First-principles data

PBE+D3(BJ) predicts that Janus SnSSe [P3m1] has an elastic constant C33 of 31.62 GPa, an elastic constant C44 of 11.21 GPa and a Poisson's ratio (Hill average) of 0.249.

PBEsol predicts that copper indium oxide (CuInO2) [P63/mmc, #194] (same cell size and shape as CuScO2) has an elastic constant C33 of 443.9 GPa, an elastic constant C44 of 2.38 GPa and a Poisson's ratio (Hill average) of 0.441.

LDA gives PbSiGe2 [P-4m2, #115] an elastic constant C33 of 92.01 GPa, an elastic constant C44 of 40.36 GPa, a Poisson's ratio (Hill average) of 0.273, a longitudinal speed of sound in a polycrystal of 4.076 km/s, a transverse speed of sound in a polycrystal of 2.277 km/s and an elastic Debye temperature of 257.5 K.

As measured, HfB2 (P6/mmm) has a Poisson's ratio of 0.12 (298 K). PBEsol predicts that AlB2-type HfB2 [P6/mmm, #191] has an elastic constant C33 of 478.1 GPa, an elastic constant C44 of 278.5 GPa, a highest zone-centre vibration of the computed cell of 818.5 cm⁻¹, a Poisson's ratio (Hill average) of 0.135, a longitudinal speed of sound in a polycrystal of 7.312 km/s and a transverse speed of sound in a polycrystal of 4.750 km/s.

PBEsol predicts that B4 MgSe has an elastic constant C33 of 68.28 GPa, an elastic constant C44 of 13.75 GPa, a Poisson's ratio (Hill average) of 0.363, a longitudinal speed of sound in a polycrystal of 4.530 km/s, a transverse speed of sound in a polycrystal of 2.103 km/s and an elastic Debye temperature of 237.5 K.

PBEsol predicts that Ta2Nb3 intermetallic [R-3m, #166] has an elastic constant C33 of 263.1 GPa, an elastic constant C44 of 59.68 GPa, a Drude plasma energy (mean over directions) of 7.346 eV, a Drude plasma energy (in the basal plane) of 7.457 eV, a Drude plasma energy (along c) of 7.117 eV and a resistivity times mean free path, ρλ (mean over directions) of 5.376 10⁻¹⁶ Ω m².

PBEsol predicts that magnesium zinc selenide (MgZnSe2) [R-3m, #166] has an elastic constant C33 of 132.8 GPa, an elastic constant C44 of 33.22 GPa, a Poisson's ratio (Hill average) of 0.292, a longitudinal speed of sound in a polycrystal of 4.741 km/s, a transverse speed of sound in a polycrystal of 2.568 km/s and an elastic Debye temperature of 318.1 K.

PBEsol predicts that scandium aluminum nitride (ScAlN2) [R3m, #160] has an elastic constant C33 of 333.3 GPa, an elastic constant C44 of 31.01 GPa, a Poisson's ratio (Hill average) of 0.348, a longitudinal speed of sound in a polycrystal of 8.471 km/s, a transverse speed of sound in a polycrystal of 4.089 km/s and an elastic Debye temperature of 591.9 K.